Calculated properties

With GFN1-xTB (tight binding), we obtain for In2GaN3 (space group Cm) a unit cell volume (Z = 4) of 376.4 Å³. Calculations on trigonal Ge15Si (space group P3m1, trigonal) with GFN1-xTB (tight binding) yield a volume of the conventional unit cell of 387.5 Å³ and a number of formula units Z of 1. Calculations on InGa(BO3)2 (space group P312) with r²SCAN+rVV10 yield a unit cell volume of 95.80 Å³ and a number of atoms in the cell of 10. With GGA-PBEsol, we obtain for tetragonal Nb4Cr2IrRh (space group P4/mmm, tetragonal) a unit cell volume of 120.0 Å³ and a number of atoms in the cell of 8. Calculations on hexagonal TaWCo6 (space group P-6m2, hexagonal) with SevenNet-l3i5 (machine-learned potential) yield a unit cell volume (8 atoms) of 94.66 Å³. With GGA-PBE, we obtain for LuYCl6 (space group C2) a cell volume (16 atoms) of 563.4 Å³. With r²SCAN, we obtain for AgZnAl2 (space group C2/m) a cell volume (8 atoms) of 127.5 Å³. With BLYP, we obtain for orthorhombic Zr2WGe6 (space group C222, orthorhombic) a cell volume of 333.8 Å³ and a number of atoms in the cell of 18. With r²SCAN+rVV10, we obtain for trigonal Ba2SnTe3 (space group P-3m1, trigonal) a unit cell volume of 236.6 Å³, a number of formula units Z of 1 and a volume per atom of 39.43 Å³. With r²SCAN+rVV10, we obtain for trigonal TlScSe2 (space group P-3m1, trigonal) a cell volume (Z = 1) of 103.8 Å³ and a volume per atom of 25.95 Å³. With r²SCAN, we obtain for cubic Sc3TlN (space group Pm-3m, cubic) a unit cell volume (5 atoms) of 88.15 Å³. With r²SCAN, we obtain for orthorhombic YCo (space group Cmcm, orthorhombic) a unit cell volume (8 atoms) of 160.3 Å³.